First-principles data

Formula & Symmetry & Theory & Result \\
\hline
hexagonal KAs$_4$O$_6$Br & P6/mmm & r2SCAN+rVV10 shifted to the HSE06 gap & index of refraction at 589 nm for light polarized perpendicular to the c-axis 2.06; index of refraction along c at a wavelength of 589 nm 1.89 \\
monoclinic NbScO$_4$ & C2/m & r2SCAN shifted to the HSE06 gap & refractive index at 589 nm for light polarized at 20° to a 2.03; RI at 589 nm (along b) 2.07; n (λ = 589 nm, E at 37° to c) 2.09 \\